alpha-Ti3C2Si by BEEF-vdW -> density of states within about 0.4 eV of the Fermi level 0.315 states/eV per atom